| Compound | Space group | Functional | Cross-section at the first peak of the F K edge by the Bethe-Salpeter equation [Mb] |
|---|---|---|---|
| rhombohedral NOF3 | R3m, rhombohedral | the Bethe-Salpeter equation for an X-ray absorption spectrum (on r2SCAN's bands) | 4.466 |